First-principles data

We ran r2SCAN on orthorhombic Th₃Ru in Pnma and found that its conventional cell volume (Z = 4) is 453.6 Å³.